First-principles data

CsNa2Be6(BO3)5 [No. 5], n-type carriers
functional: r2SCAN with spin–orbit coupling
peak thermoelectric power factor per relaxation time at room temperature: 3.2 ×10¹⁰ W/(m K² s)
peak thermoelectric power factor per relaxation time at 600 K: 8.4 ×10¹⁰ W/(m K² s)
peak thermoelectric power factor per relaxation time at 900 K: 14 ×10¹⁰ W/(m K² s)

BaAs2P [C2/m], holes
functional: r2SCAN with spin–orbit coupling
remark: The undoped crystal's own electrons and holes change the coefficient by 10 μV/K or more up to 10¹⁸ per cm³ at 600 K and up to 10¹⁹ at 900 K, and the second set's often at heavier doping and lower temperature too. Those values, of which some even have their sign reversed, hang on the gap, and on giving electrons and holes the same relaxation time. r2SCAN usually makes a gap too narrow. HSE06 gives these bands a gap of 0.91 eV
peak relaxation-time-normalized power factor at room temperature with S at least 100 μV K⁻¹ in absolute value: 5.8 ×10¹⁰ W/(m K² s)

CuNbS3 [No. 62], p-type conduction
functional: r2SCAN with spin–orbit coupling
remark: The undoped crystal's own electrons and holes change the coefficient by 10 μV/K or more up to 10¹⁹ per cm³ at 600 K and up to 10²⁰ at 900 K, and the second set's often at heavier doping and lower temperature too. Those values hang on the gap, and on giving electrons and holes the same relaxation time. r2SCAN usually makes a gap too narrow
peak thermoelectric power factor per relaxation time at room temperature: 11 ×10¹⁰ W/(m K² s)
peak thermoelectric power factor per relaxation time at 600 K: 27 ×10¹⁰ W/(m K² s)
peak thermoelectric power factor per relaxation time at 900 K: 40 ×10¹⁰ W/(m K² s)

Ag2PO3F [No. 15], n-type carriers
functional: HSE06 with spin–orbit coupling
peak thermoelectric power factor per relaxation time at room temperature: 2.9 ×10¹⁰ W/(m K² s)
peak thermoelectric power factor per relaxation time at 600 K: 7.7 ×10¹⁰ W/(m K² s)
peak thermoelectric power factor per relaxation time at 900 K: 13 ×10¹⁰ W/(m K² s)

Na3InCl6 [No. 163], n-type carriers
functional: r2SCAN with spin–orbit coupling
peak thermoelectric power factor per relaxation time at room temperature: 3.2 ×10¹⁰ W/(m K² s)

Cu2HgGeSe2S2 [No. 5], p-type conduction
functional: r2SCAN with spin–orbit coupling
remark: The undoped crystal's own electrons and holes change the coefficient by 10 μV/K or more up to 10¹⁹ per cm³ at 300 K, up to 10²⁰ at 600 K and up to 10²⁰ at 900 K, and the second set's often at heavier doping and lower temperature too. Those values, of which some even have their sign reversed, hang on the gap, and on giving electrons and holes the same relaxation time. r2SCAN usually makes a gap too narrow. HSE06 gives these bands a gap of 0.74 eV
peak relaxation-time-normalized power factor at room temperature with S at least 100 μV K⁻¹ in absolute value: 14 ×10¹⁰ W/(m K² s)

Sr2TeF2 [No. 139], n-type carriers
functional: r2SCAN with spin–orbit coupling
peak thermoelectric power factor per relaxation time at room temperature: 12 ×10¹⁰ W/(m K² s)
peak thermoelectric power factor per relaxation time at 600 K: 26 ×10¹⁰ W/(m K² s)
peak thermoelectric power factor per relaxation time at 900 K: 41 ×10¹⁰ W/(m K² s)

ZnSc2S4 [Fd-3m], electrons
functional: HSE06 with spin–orbit coupling
peak thermoelectric power factor per relaxation time at room temperature: 2.2 ×10¹⁰ W/(m K² s)
peak thermoelectric power factor per relaxation time at 600 K: 6.1 ×10¹⁰ W/(m K² s)
peak thermoelectric power factor per relaxation time at 900 K: 11 ×10¹⁰ W/(m K² s)

Sr4OF6 [No. 137], n-type carriers
functional: HSE06 with spin–orbit coupling
peak thermoelectric power factor per relaxation time at room temperature: 3.0 ×10¹⁰ W/(m K² s)
peak thermoelectric power factor per relaxation time at 600 K: 8.6 ×10¹⁰ W/(m K² s)
peak thermoelectric power factor per relaxation time at 900 K: 15 ×10¹⁰ W/(m K² s)

Ag2S [Cmcm], electrons
functional: r2SCAN with spin–orbit coupling
peak thermoelectric power factor per relaxation time at room temperature: 9.9 ×10¹⁰ W/(m K² s)
peak thermoelectric power factor per relaxation time at 600 K: 35 ×10¹⁰ W/(m K² s)
peak thermoelectric power factor per relaxation time at 900 K: 68 ×10¹⁰ W/(m K² s)

wurtzite CdO, p-type conduction
functional: HSE06 with spin–orbit coupling
peak thermoelectric power factor per relaxation time at room temperature: 11 ×10¹⁰ W/(m K² s)
peak thermoelectric power factor per relaxation time at 600 K: 32 ×10¹⁰ W/(m K² s)
peak thermoelectric power factor per relaxation time at 900 K: 55 ×10¹⁰ W/(m K² s)

KCu3Te2 [No. 12], n-type carriers
functional: r2SCAN with spin–orbit coupling
remark: The undoped crystal's own electrons and holes change the coefficient by 10 μV/K or more up to 10¹⁸ per cm³ at 900 K, and the second set's often at heavier doping and lower temperature too. Those values hang on the gap, and on giving electrons and holes the same relaxation time. r2SCAN usually makes a gap too narrow. HSE06 gives these bands a gap of 1.28 eV
peak thermoelectric power factor per relaxation time at room temperature: 11 ×10¹⁰ W/(m K² s)
peak thermoelectric power factor per relaxation time at 600 K: 29 ×10¹⁰ W/(m K² s)
peak thermoelectric power factor per relaxation time at 900 K: 45 ×10¹⁰ W/(m K² s)

Sb2AsSe2 [No. 12], n-type carriers
functional: r2SCAN with spin–orbit coupling
remark: The undoped crystal's own electrons and holes change the coefficient by 10 μV/K or more up to 10¹⁸ per cm³ at 300 K, up to 10¹⁹ at 600 K and up to 10²⁰ at 900 K, and the second set's often at heavier doping and lower temperature too. Those values hang on the gap, and on giving electrons and holes the same relaxation time. r2SCAN usually makes a gap too narrow. HSE06 gives these bands a gap of 0.29 eV
peak relaxation-time-normalized power factor at room temperature with S at least 100 μV K⁻¹ in absolute value: 5.1 ×10¹⁰ W/(m K² s)
peak relaxation-time-normalized power factor at 600 K with S at least 100 μV K⁻¹ in absolute value: 17 ×10¹⁰ W/(m K² s)
peak relaxation-time-normalized power factor at 900 K with S at least 100 μV K⁻¹ in absolute value: 38 ×10¹⁰ W/(m K² s)

Bi2O2(SO4) [No. 15], n-type carriers
functional: r2SCAN with spin–orbit coupling
peak thermoelectric power factor per relaxation time at room temperature: 4.5 ×10¹⁰ W/(m K² s)
peak thermoelectric power factor per relaxation time at 600 K: 14 ×10¹⁰ W/(m K² s)
peak thermoelectric power factor per relaxation time at 900 K: 23 ×10¹⁰ W/(m K² s)

CdInSbTe [R3m], electrons
functional: r2SCAN with spin–orbit coupling
remark: The undoped crystal's own electrons and holes change the coefficient by 10 μV/K or more up to 10¹⁸ per cm³ at 900 K, and the second set's often at heavier doping and lower temperature too. Those values hang on the gap, and on giving electrons and holes the same relaxation time. r2SCAN usually makes a gap too narrow. HSE06 gives these bands a gap of 0.55 eV
peak relaxation-time-normalized power factor at 600 K with S at least 100 μV K⁻¹ in absolute value: 2.0 ×10¹⁰ W/(m K² s)

tetragonal BiOI, p-type conduction
functional: HSE06 with spin–orbit coupling
peak thermoelectric power factor per relaxation time at room temperature: 37 ×10¹⁰ W/(m K² s)
peak thermoelectric power factor per relaxation time at 600 K: 70 ×10¹⁰ W/(m K² s)
peak thermoelectric power factor per relaxation time at 900 K: 86 ×10¹⁰ W/(m K² s)

BaLaAuTe2S [No. 63], p-type conduction
functional: r2SCAN with spin–orbit coupling
remark: The undoped crystal's own electrons and holes change the coefficient by 10 μV/K or more up to 10¹⁸ per cm³ at 900 K, and the second set's often at heavier doping and lower temperature too. Those values hang on the gap, and on giving electrons and holes the same relaxation time. r2SCAN usually makes a gap too narrow
peak thermoelectric power factor per relaxation time at room temperature: 6.5 ×10¹⁰ W/(m K² s)
peak thermoelectric power factor per relaxation time at 600 K: 21 ×10¹⁰ W/(m K² s)
peak thermoelectric power factor per relaxation time at 900 K: 34 ×10¹⁰ W/(m K² s)

SrB2S4 [No. 148], p-type conduction
functional: HSE06 with spin–orbit coupling
peak thermoelectric power factor per relaxation time at room temperature: 14 ×10¹⁰ W/(m K² s)
peak thermoelectric power factor per relaxation time at 600 K: 21 ×10¹⁰ W/(m K² s)
peak thermoelectric power factor per relaxation time at 900 K: 23 ×10¹⁰ W/(m K² s)

CaZn2N2 [P-3m1], holes
functional: HSE06 with spin–orbit coupling
peak thermoelectric power factor per relaxation time at room temperature: 11 ×10¹⁰ W/(m K² s)
peak thermoelectric power factor per relaxation time at 600 K: 35 ×10¹⁰ W/(m K² s)
peak thermoelectric power factor per relaxation time at 900 K: 64 ×10¹⁰ W/(m K² s)

ZrOF2 [No. 29], p-type conduction
functional: r2SCAN with spin–orbit coupling
peak relaxation-time-normalized power factor at room temperature with S at least 100 μV K⁻¹ in absolute value: 9.4 ×10¹⁰ W/(m K² s)

SrLaScO4 [No. 36], n-type carriers
functional: HSE06 with spin–orbit coupling
peak relaxation-time-normalized power factor at room temperature with S at least 100 μV K⁻¹ in absolute value: 6.5 ×10¹⁰ W/(m K² s)
peak relaxation-time-normalized power factor at 600 K with S at least 100 μV K⁻¹ in absolute value: 23 ×10¹⁰ W/(m K² s)

C7H5NO5Sr [P-1], holes
functional: r2SCAN with spin–orbit coupling
remark: The holes are so heavy that they may hop rather than move in bands, which the calculation assumes
peak thermoelectric power factor per relaxation time at room temperature: 5.2 ×10¹⁰ W/(m K² s)

antifluorite Mg2Ge [No. 225], n-type carriers
functional: r2SCAN with spin–orbit coupling
remark: The undoped crystal's own electrons and holes change the coefficient by 10 μV/K or more up to 10¹⁹ per cm³ at 600 K and up to 10¹⁹ at 900 K, and the second set's often at heavier doping and lower temperature too. Those values hang on the gap, and on giving electrons and holes the same relaxation time. r2SCAN usually makes a gap too narrow. HSE06 gives these bands a gap of 0.44 eV
peak thermoelectric power factor per relaxation time at room temperature: 7.3 ×10¹⁰ W/(m K² s)
peak thermoelectric power factor per relaxation time at 600 K: 29 ×10¹⁰ W/(m K² s)
peak thermoelectric power factor per relaxation time at 900 K: 65 ×10¹⁰ W/(m K² s)

PbZrS3 [No. 62], n-type carriers
functional: HSE06 with spin–orbit coupling
peak thermoelectric power factor per relaxation time at room temperature: 18 ×10¹⁰ W/(m K² s)
peak thermoelectric power factor per relaxation time at 600 K: 35 ×10¹⁰ W/(m K² s)
peak thermoelectric power factor per relaxation time at 900 K: 46 ×10¹⁰ W/(m K² s)

HgSnSe [No. 156], n-type carriers
functional: r2SCAN with spin–orbit coupling
remark: The undoped crystal's own electrons and holes change the coefficient by 10 μV/K or more up to 10²⁰ per cm³ at 300 K, up to 10²¹ at 600 K and up to 10²¹ at 900 K, and the second set's often at heavier doping and lower temperature too. Those values hang on the overlap, and on giving electrons and holes the same relaxation time. r2SCAN can close a real gap. HSE06 gives these bands no gap
peak thermoelectric power factor per relaxation time at room temperature: 11 ×10¹⁰ W/(m K² s)
peak thermoelectric power factor per relaxation time at 600 K: 39 ×10¹⁰ W/(m K² s)
peak thermoelectric power factor per relaxation time at 900 K: 68 ×10¹⁰ W/(m K² s)

wollastonite-1A (CaSiO3), p-type conduction
functional: r2SCAN with spin–orbit coupling
remark: The holes are so heavy that they may hop rather than move in bands, which the calculation assumes
peak thermoelectric power factor per relaxation time at room temperature: 4.4 ×10¹⁰ W/(m K² s)
peak thermoelectric power factor per relaxation time at 600 K: 5.9 ×10¹⁰ W/(m K² s)
peak thermoelectric power factor per relaxation time at 900 K: 6.7 ×10¹⁰ W/(m K² s)

PbS [Pnma], holes
functional: HSE06 with spin–orbit coupling
peak relaxation-time-normalized power factor at room temperature with S at least 100 μV K⁻¹ in absolute value: 11 ×10¹⁰ W/(m K² s)
peak relaxation-time-normalized power factor at 600 K with S at least 100 μV K⁻¹ in absolute value: 41 ×10¹⁰ W/(m K² s)

BiP3O9 [No. 14], n-type carriers
functional: r2SCAN with spin–orbit coupling
peak thermoelectric power factor per relaxation time at room temperature: 9.0 ×10¹⁰ W/(m K² s)
peak thermoelectric power factor per relaxation time at 600 K: 16 ×10¹⁰ W/(m K² s)
peak thermoelectric power factor per relaxation time at 900 K: 19 ×10¹⁰ W/(m K² s)

Ba2ZrTiN4 [No. 99], p-type conduction
functional: r2SCAN with spin–orbit coupling
remark: The undoped crystal's own electrons and holes change the coefficient by 10 μV/K or more up to 10¹⁸ per cm³ at 900 K, and the second set's often at heavier doping and lower temperature too. Those values hang on the gap, and on giving electrons and holes the same relaxation time. r2SCAN usually makes a gap too narrow. HSE06 gives these bands a gap of 1.86 eV
peak relaxation-time-normalized power factor at room temperature with S at least 100 μV K⁻¹ in absolute value: 19 ×10¹⁰ W/(m K² s)

TaPtGa [No. 216], n-type carriers
functional: HSE06 with spin–orbit coupling
peak thermoelectric power factor per relaxation time at room temperature: 7.0 ×10¹⁰ W/(m K² s)
peak thermoelectric power factor per relaxation time at 600 K: 25 ×10¹⁰ W/(m K² s)
peak thermoelectric power factor per relaxation time at 900 K: 55 ×10¹⁰ W/(m K² s)

MgCd2ZnSe4 [No. 82], n-type carriers
functional: HSE06 with spin–orbit coupling
peak thermoelectric power factor per relaxation time at room temperature: 1.6 ×10¹⁰ W/(m K² s)
peak thermoelectric power factor per relaxation time at 600 K: 4.3 ×10¹⁰ W/(m K² s)
peak thermoelectric power factor per relaxation time at 900 K: 7.6 ×10¹⁰ W/(m K² s)

InAlP2 [No. 122], n-type carriers
functional: HSE06 with spin–orbit coupling
peak thermoelectric power factor per relaxation time at room temperature: 8.7 ×10¹⁰ W/(m K² s)
peak thermoelectric power factor per relaxation time at 600 K: 30 ×10¹⁰ W/(m K² s)
peak thermoelectric power factor per relaxation time at 900 K: 70 ×10¹⁰ W/(m K² s)